Simulation summary

When the Sc-Zn-Ga compound Sc3Zn4Ga4 [Immm] is calculated with DFT-r2SCAN, the DOS at the Fermi level is 0.45 per eV per atom. We ran DFT-r2SCAN on lanthanum vanadium rhodium arsenide (La2VRh3As4) [P-4m2] and found that its log-log slope of magnetic moment versus volume is 0.93 and its bulk modulus under hydrostatic loading is 128 GPa. We ran DFT-r2SCAN on AsHO5SrZn [P212121] (remark: signs depend on the cell's orientation) and found that its electrooptic constant r41 is -0.34 pm/V, its electrooptic constant r63 is -0.19 pm/V and its electrooptic constant r52 is -0.17 pm/V. When the Mg-Cu-Au compound MgCu5Au6 [Immm] is calculated with DFT-r2SCAN, the imaginary part of the interband dielectric function at 0.5 eV is 43, the imaginary part of the interband dielectric function at 0.75 eV is 17, the imaginary part of the interband dielectric function at 1 eV is 10, the imaginary part of the interband dielectric function at 1.25 eV is 5.3, the imaginary part of the interband dielectric function at 1.5 eV is 3.3 and the imaginary part of the interband dielectric function at 2 eV is 5.0. When Bi2SbSe3 [P-3m1] is calculated with r²SCAN+rVV10, the shortest Bi–Se distance is 2.86 angstrom and the shortest Sb–Sb bond length is 2.88 angstrom. We ran PBEsol+U on GdNiO2 [C2/m] and found that its highest polar longitudinal optical phonon frequency is 695 cm⁻¹. When chromium nickel antimonide (CrNi5Sb) [P4/mmm] is calculated with DFT-r2SCAN, the real relative permittivity (n² − k²) at 633 nm is -13 and the imaginary part of the dielectric function at 633 nm is 29. When C2H7IN6 [Pna21] is calculated with DFT-HSE06, the calculated smallest valence-to-conduction band separation at the same k-point is 4.11 eV, the calculated band gap with SOC is 3.91 eV and the calculated lowest direct bandgap including spin-orbit interaction is 3.91 eV. When amorphous Si0.6Ti0.4O2/GaN is calculated with dielectric-dependent PBE0 (remark: a learned potential made the glass), the calculated energy gap of the insulator is 7.065 eV. When barium zirconium titanium oxide (BaZrTi2O7) [C2] is calculated with rigid-ion Morse (force field), the GH is 48.47 GPa, the Young's modulus (Voigt–Reuss–Hill average) is 124.5 GPa, the Poisson's ratio (Hill) is 0.285, the speed of sound (longitudinal, polycrystalline) is 6.100 km/s, the isotropic aggregate VS is 3.346 km/s and the elastic-constant Debye temperature TD is 448.2 K. We ran r²SCAN+rVV10 shifted to the HSE06 gap on C16H18N4S2 [P21/c] and found that its photon energy hν at the 1 per micron onset of direct absorption is 3.07 eV, its calculated energy difference ΔE (absorption onset minus band gap) is 0.04 eV, its photon energy hν at the 10 per micron onset of direct absorption is 3.77 eV, its direct contribution to the absorption coefficient at 589 nm is 0.00 per μm and its limiting efficiency of a 0.5-micrometre-thick solar cell based on the direct absorption spectrum is 2.1 %. When yttrium silver tin selenide (YAg2Sn3Se6) [C2/m] is calculated with r²SCAN+rVV10, the average QTAIM atomic volume of Ag is 20.0 Å3, the average QTAIM atomic volume of Y is 15.3 Å3, the average QTAIM atomic volume of Sn is 22.0 Å3 and the average QTAIM atomic volume of Se is 29.0 Å3. When tantalum niobium telluride (Ta2NbTe6) [C2/m] is calculated with r²SCAN+rVV10, the cell volume per atom is 27 A^3/atom. We ran r²SCAN+rVV10 on P-31m Ta2N(10-10) on P63mc ZnO(10-10) and found that its smallest cross-interface atomic separation is 1.98 angstrom and its interfacial dipole is 0.0301 eV. We ran DFT-r2SCAN on amorphous B52H23N15Si10 at 2.345 g/cm³ (remark: a learned potential made the glass) and found that its ε(0) is 11.253. We ran PET-MAD-S 1.6 (machine-learned potential) on BrIP2Pb4 [P2/m] (cell parameters taken from Ba4P2IBr) and found that its min. optical phonon freq. at Γ (imag. as negative) is -62.65 cm⁻¹. We ran DFT-r2SCAN on potassium strontium ruthenium oxide (K3Sr2RuO6) [C2/m] and found that its shortest Ru–O distance is 2.01 angstrom, its shortest Sr–O distance is 2.49 angstrom and its shortest K–O distance is 2.63 angstrom. When an isolated sheet of GeS2Se4Sn2 is calculated with r²SCAN+D3(BJ), the IP is 6.2 eV. We ran DFT-r2SCAN on tetragonal CaO6Sr2W (remark: has imaginary modes) and found that its wavenumber of the most imaginary phonon mode is -85 cm⁻¹ and its high-frequency edge of the phonon DOS is 838 cm⁻¹. We ran HSE06+D3 on As2SiSr [I-42d] and found that its magnetic moment per atom is 0.0 μB per atom. We ran DFT-HSE06 on strontium copper neptunium oxide (Sr2CuNpO6) [C2/m] and found that its calculated smallest valence-to-conduction band separation at the same k-point is 3.16 eV. When p-type carriers in barium magnesium arsenide (Ba2Mg2As3) [C2/m] is calculated with HSE06 + SOC, the Seebeck coefficient α for a doping density of 1e+18/cm³ at 300 K is 509 μV/K, the Seebeck coefficient α for a doping density of 1e+19/cm³ at 300 K is 313 μV/K, the Seebeck coefficient α for a doping density of 1e+20/cm³ at 300 K is 130 μV/K and the Seebeck coefficient α for a doping density of 1e+21/cm³ at 300 K is 0 μV/K. When SrC2 (strontium carbide) [C2/m] is calculated with derived from a search for surface states (r²SCAN), the surface-to-bulk band gap ratio (semilocal DFT) is 91 %. We ran r²SCAN+rVV10 on SrMoO4 (001) covered by hexagonal MoS2 (0001), coincidence cell 2 and found that its work of separation per unit area is 0.298 J/m^2, its smallest cross-interface atomic separation is 2.99 angstrom and its interfacial dipole is -0.0136 eV.